Simulation summary

ScZrRhPd in F-43m by anisotropic Eliashberg theory in PBEsol -> superconducting temperature by anisotropic Eliashberg theory 4.3 K